hexagonal Y₃C₂Bi [P6₃/mmc] by r²SCAN => interband ε2 (3 eV) 9.3, interband ε2 (5 eV) 5.4
triclinic yttrium silver oxide (Y₃AgO₆) [P1̄], (001) surface plane, terminated by a half layer of Ag, with O beneath by r²SCAN => surface energy 1.31 J/m2
cubic magnesium dioxide, F_O defect by r2SCAN with HSE06 band edges (remark: further charges may be stable) => zero phonon line (electron capture at charge 0) 3.70 eV, relaxation energy (electron capture at charge 0) 1.49 eV, mean phonon energy (electron capture at charge 0) 57 meV, lower bound on the Huang Rhys factor (electron capture at charge 0) 26.4, emission peak if radiative (electron capture at charge 0) 2.21 eV
Fe2VBr8 [C2/m] by HSE => sizes of the largest moments within atomic spheres (Fe) 3.86 μB, sizes of the largest moments within atomic spheres (V) 2.43 μB, sizes of the largest moments within atomic spheres (Br) 0.17 μB
orthorhombic palladium chromium selenide (Pd₂CrSe₂) [Ibam] by r²SCAN => plasma frequency 1.52 eV, rms Fermi velocity 2.33 ×10⁵ m/s, resistivity times mean free path 54.1 ×10⁻¹⁶ Ω m², lowest plasma frequency 1.41 eV, highest plasma frequency 1.59 eV, resistivity times mean free path along best axis 48.8 ×10⁻¹⁶ Ω m²
monoclinic aluminum vanadium tungsten oxide (AlVW₂O₈) [P2/c], T = 300 K by r2SCAN+U => frequency below which heat is carried in 100 nm grains (50%) 90 cm-1, frequency below which heat is carried in 100 nm grains (90%) 280 cm-1
trigonal Zr-Ta-Mo compound ZrTa₂Mo₆ [P3̄1m] by r²SCAN => formation energy -0.05 eV/atom
orthorhombic cobalt gallium germanide (CoGaGe) [Pnma] by r²SCAN => colour CIELAB (L*) 73, colour CIELAB (a*) 1, colour CIELAB (b*) 2, colour CIELAB (C*) 3